DFT results

Calculations on I-42d MgGeAs2(100) on P-4m2 AlGaAs2(001) [zincblende (100)], fit 3 with r2SCAN+rVV10 with HSE06 band edges (remark: not checked against measurements) yield a hole barrier from MgGeAs2 into AlGaAs2 of -0.06 eV and an electron barrier from AlGaAs2 into MgGeAs2 of -0.29 eV.
Calculations on an orthorhombic ScAlN2(010) [wurtzite (10-10)]/cubic InP(110) junction with r2SCAN+rVV10 with HSE06 band edges yield a hole barrier from ScAlN2 into InP of -1.69 eV and an electron barrier from InP into ScAlN2 of 1.13 eV.
With DFT-HSE06, we obtain for a cubic GaP(110)/cubic ZnS(110) junction a hole barrier from GaP into ZnS of 1.12 eV. Measurements on the interface of ZnS with GaP find a valence band offset of 0.83 eV (GaP's edge is the higher).
Calculations on a tetragonal MgF2(100)/tetragonal AgYTe2(100) junction with r2SCAN+rVV10 with HSE06 band edges yield a hole barrier from MgF2 into AgYTe2 of -6.37 eV and an electron barrier from AgYTe2 into MgF2 of 1.82 eV.
Calculations on an orthorhombic Au2O3(010)/orthorhombic YAlO3(001) junction with r2SCAN+rVV10 with HSE06 band edges yield a hole barrier from Au2O3 into YAlO3 of 0.298 eV and an electron barrier from YAlO3 into Au2O3 of -4.56 eV.
Calculations on an orthorhombic Sr2Sn(001)/double perovskite Ca3WO6(001) junction with r2SCAN+rVV10 with HSE06 band edges yield a hole barrier from Sr2Sn into Ca3WO6 of 4.15 eV and an electron barrier from Ca3WO6 into Sr2Sn of 0.06 eV.
With r2SCAN+rVV10 with HSE06 band edges, we obtain for a rhombohedral LaAlO3(0001)/hexagonal GaN(10-10) junction, lattice match 2 a hole barrier from LaAlO3 into GaN of -1.83 eV and an electron barrier from GaN into LaAlO3 of 0.215 eV.
Calculations on an orthorhombic Ba2ZnSb2(011)/InSe(0001) [P-6m2] junction, lattice match 2 with r2SCAN+rVV10 with HSE06 band edges yield a hole barrier from Ba2ZnSb2 into InSe of 1.23 eV and an electron barrier from InSe into Ba2ZnSb2 of 0.741 eV.
Calculations on a hexagonal BeO(10-10)/rhombohedral RbHoS2(0001) junction, lattice match 2 with r2SCAN+rVV10 with HSE06 band edges (remark: 4f levels left out) yield a hole barrier from BeO into RbHoS2 of -6.13 eV and an electron barrier from RbHoS2 into BeO of 0.305 eV.
With r2SCAN+rVV10 with HSE06 band edges, we obtain for a cubic Ag2O(110)/orthorhombic Ag2SiO3(001) junction a hole barrier from Ag2O into Ag2SiO3 of 0.79 eV and an electron barrier from Ag2SiO3 into Ag2O of -0.20 eV.
Calculations on a cubic MgSe2(100)/cubic NaBr(100) junction with r2SCAN+rVV10 with HSE06 band edges yield a hole barrier from MgSe2 into NaBr of 1.91 eV and an electron barrier from NaBr into MgSe2 of -0.761 eV.
Calculations on an orthorhombic Sb2S3(100)/orthorhombic Sr2Ta2O7(010) junction with r2SCAN+rVV10 with HSE06 band edges yield a hole barrier from Sb2S3 into Sr2Ta2O7 of 1.72 eV and an electron barrier from Sr2Ta2O7 into Sb2S3 of -0.85 eV.
With r2SCAN+rVV10 with dielectric-dependent hybrid r2SCAN band edges, we obtain for a cubic InP(111)B/cubic AlAs(111)A junction, lattice match 3 (remark: not checked against measurements) a hole barrier from InP into AlAs of 0.18 eV and an electron barrier from AlAs into InP of -0.52 eV.
Calculations on a cubic Si(110)/cubic K2Se(110) junction with r2SCAN+rVV10 with HSE06 band edges yield a hole barrier from Si into K2Se of 1.92 eV and an electron barrier from K2Se into Si of 0.0745 eV.
Calculations on P213 RuSi(100) on Fm-3m MgO(100) with r2SCAN+rVV10 with HSE06 band edges yield a hole barrier from RuSi into MgO of 3.24 eV and an electron barrier from MgO into RuSi of -2.75 eV.
With r2SCAN+rVV10 with HSE06 band edges, we obtain for a tetragonal Ba2ZrO4(001)/hexagonal perovskite Ba5Nb4O15(0001) junction a hole barrier from Ba2ZrO4 into Ba5Nb4O15 of 1.36 eV and an electron barrier from Ba5Nb4O15 into Ba2ZrO4 of 1.87 eV.